DFT results

r²SCAN predicts that AlInAg2Y4 in R-3m has a distance to the convex hull of 13 meV/atom, a cohesion energy of 3.97 eV/atom, an electronic density of states at the Fermi level N(E_F) of 0.60 per eV per atom, a bare Sommerfeld coefficient of 11.20 mJ/(mol K²) and a theoretical density of 5.98 g/cm3. r²SCAN gives Ni5Ir3 in Cmmm a distance to the convex hull of 67 meV/atom, a cohesion energy of 5.53 eV/atom, an electronic density of states at the Fermi level N(E_F) of 1.30 per eV per atom, a bare Sommerfeld coefficient of 24.48 mJ/(mol K²), a theoretical density of 15.05 g/cm3 and a formation energy with SOC of 0.037 eV/atom.